Simulation summary

Crystal	Symmetry	System	Theory	Remark	Result
La6PdSe5	C2/m	-	r2SCAN+rVV10	-	B0 72 GPa
TiAgAl2	P4/mmm	-	r2SCAN	-	B0 119 GPa
GeSb2Te4	R3m	electrons	HSE06 + SOC	-	S at carrier concentration 1e+18 cm⁻³ and T = 600 K 16 μV K⁻¹; S at carrier concentration 1e+19 cm⁻³ and T = 600 K -6 μV K⁻¹; S at carrier concentration 1e+20 cm⁻³ and T = 600 K -64 μV K⁻¹; S at carrier concentration 1e+21 cm⁻³ and T = 600 K -92 μV K⁻¹
tetragonal AlBCu₂Se₄	I4̄, #82	aluminum antisite on the boron site, in the growth regime where the defect forms most readily	r2SCAN with HSE06 band edges	-	E_form at the VBM (q = 0) 0.05 eV; E_form at the VBM (q = -2) 5.79 eV
Al2SeO6	Pnnm	(100) surface, ending in 2 O over O, from the bulk band edges	r2SCAN	-	surface electron affinity χ 5.0 eV
rhombohedral AlF₆Ir	R3̄, #148	-	vdW-DF2	doubtful	hole effective mass (harmonic mean over directions) 7.116 m0
tetragonal Ba₄H₆Lu₂NaO₆Sc	P4nc, #104	-	an estimate of Ce³⁺'s light (r2SCAN+U ΔSCF and a learned potential's force constants)	-	estimated Ce³⁺ Stokes shift 0.46 eV; estimated PL linewidth of each Ce(III) doublet component at T = 300 K 359 meV
HfIrAu	I4mm	-	r2SCAN	-	Fermi-level density of states g(EF) in the presence of SOC 0.44 per eV per atom
2H-tungsten diselenide	-	hydrogen interstitial defect neighboring a vacant selenium site	HSE06	-	net spin moment at charge +1 0 μ_B; net spin moment at charge 0 1 μ_B
titanite-type AlCaFO₄Si	-	vacant silicon site	r2SCAN with HSE06 band edges	-	number of unpaired electrons per defect of charge -4 0.00
tetragonal BiGa₃Pd₄Sr₂	P4̄m2, #115	-	r2SCAN	-	Fermi-level density of states g(EF) in the presence of SOC 0.41 per eV per atom
tetragonal Ag₂Ca₂CsF₇	I4/mmm, #139	-	r2SCAN	-	electric field gradient (EFG) Vzz at cesium nuclei -3.21 ×10²¹ V/m²; Cs quadrupolar asymmetry parameter ηQ 0.00; magnitude of e²qQ/h at the Cs site 0.266 MHz; highest nuclear quadrupole resonance frequency of cesium 0.057 MHz; electric field gradient (EFG) Vzz at silver nuclei 4.58 ×10²¹ V/m²; Ag quadrupolar asymmetry parameter ηQ 0.00